## K on Cd2SeTe(001)
DFT-r2SCAN results
areal energy density of the interface: -1.90 J m-2

## Gd3Si5 on ZnO(0001)
DFT-r2SCAN results
areal energy density of the interface: -2.95 J m-2

## Cu$_2$Sb/AlN(0001) contact
DFT-r2SCAN results
areal energy density of the interface: 1.85 J m-2

## Zn/InAlP$_2$(110) contact
DFT-r2SCAN results
areal energy density of the interface: 0.59 J m-2

## Ta$_3$Au/Ge(111) contact
DFT-r2SCAN results
areal energy density of the interface: 0.73 J m-2

## Ti$_2$AlN/CdS(10$\bar{1}$0) contact
DFT-r2SCAN results
areal energy density of the interface: -1.29 J m-2

## TiSi on CdTe(001)
DFT-r2SCAN results
areal energy density of the interface: 0.76 J m-2

## Ag/AlSb(110) contact
DFT-r2SCAN results
areal energy density of the interface: 0.69 J m-2

## Ir$_2$P/CdTe(110) contact
DFT-r2SCAN results
areal energy density of the interface: 0.88 J m-2

## BaSi6 on ZnO(10-10)
DFT-r2SCAN results
areal energy density of the interface: -0.74 J m-2

## ZrGe on InAlAs2(001)
DFT-r2SCAN results
areal energy density of the interface: 0.47 J m-2

## NbZn$_3$/Ge(111) contact
DFT-r2SCAN results
areal energy density of the interface: 0.86 J m-2

## NbB/AlGaAs$_2$(001) contact
DFT-r2SCAN results
areal energy density of the interface: 1.55 J m-2

## TaRh$_3$/O-terminated diamond(100) contact
DFT-r2SCAN results
areal energy density of the interface: -0.64 J m-2

## TiAl$_3$/Ge(110) contact
DFT-r2SCAN results
areal energy density of the interface: 0.92 J m-2

## TiS/6H-SiC(000$\bar{1}$) contact
DFT-r2SCAN results
areal energy density of the interface: 1.28 J m-2

## RhTe/ZnO(000$\bar{1}$) contact
DFT-r2SCAN results
areal energy density of the interface: 0.94 J m-2

## NiAs/AlGaN$_2$(0001) contact
DFT-r2SCAN results
areal energy density of the interface: 1.65 J m-2

## LaZn$_5$/GaN(000$\bar{1}$) contact
DFT-r2SCAN results
areal energy density of the interface: 1.04 J m-2

## Zr$_3$Si$_2$/Si(100) contact, with segregated Al
DFT-r2SCAN results
areal energy density of the interface: 0.82 J m-2

## Sc$_2$Pt/InAs(100) contact
DFT-r2SCAN results
areal energy density of the interface: -0.66 J m-2

## VNi$_3$/GaN(10$\bar{1}$0) contact
DFT-r2SCAN results
areal energy density of the interface: 1.89 J m-2

## Sc5Si3 on BeTe(001)
DFT-r2SCAN results
areal energy density of the interface: 0.06 J m-2

## La$_5$Si$_3$/SiGe(100) contact
DFT-r2SCAN results
areal energy density of the interface: -0.19 J m-2